* Sr2NiRh3Sn4 (space group P-4m2): r²SCAN Drude plasma energy ħΩ_p 4.04 eV, Fermi velocity v_F (rms) 4.53 ×10⁵ m/s, resistivity–mean free path product (ρλ) 14.5 ×10⁻¹⁶ Ω m², minimum plasma frequency 2.52 eV, maximum Drude plasma frequency 4.61 eV, resistivity × MFP along the best axis 11.1 ×10⁻¹⁶ Ω m²
* TiV4Al (space group Cmmm): r²SCAN Drude plasma energy ħΩ_p 2.58 eV, Fermi velocity v_F (rms) 2.26 ×10⁵ m/s, resistivity–mean free path product (ρλ) 18.1 ×10⁻¹⁶ Ω m², minimum plasma frequency 1.76 eV, maximum Drude plasma frequency 3.06 eV, resistivity × MFP along the best axis 12.9 ×10⁻¹⁶ Ω m²
* ScV2Al4 (space group I4/mmm): r²SCAN Drude plasma energy ħΩ_p 2.82 eV, Fermi velocity v_F (rms) 3.74 ×10⁵ m/s, resistivity–mean free path product (ρλ) 23.6 ×10⁻¹⁶ Ω m², minimum plasma frequency 1.93 eV, maximum Drude plasma frequency 3.18 eV, resistivity × MFP along the best axis 18.7 ×10⁻¹⁶ Ω m²
* La2Co3NiAs4 (space group P-4m2): r²SCAN Drude plasma energy ħΩ_p 3.41 eV, Fermi velocity v_F (rms) 4.14 ×10⁵ m/s, resistivity–mean free path product (ρλ) 18.5 ×10⁻¹⁶ Ω m², minimum plasma frequency 1.42 eV, maximum Drude plasma frequency 4.05 eV, resistivity × MFP along the best axis 13.1 ×10⁻¹⁶ Ω m²